We ran r2SCAN on IrNi4Sc [No. 216] and found that its energy above the convex hull is 65 meV per atom, its energy of cohesion is 5.27 eV/atom, its DOS at the Fermi level is 1.13 per eV per atom, its bare linear specific-heat coefficient γb is 16.02 mJ/(mol K²), its density is 10.51 g/cc and its formation energy with SOC is -0.315 eV/atom.
When GaV2N [No. 166] is calculated with r2SCAN, the energy above the convex hull is 46 meV per atom, the energy of cohesion is 5.07 eV/atom, the DOS at the Fermi level is 0.62 per eV per atom, the bare linear specific-heat coefficient γb is 5.80 mJ/(mol K²) and the density is 6.45 g/cc.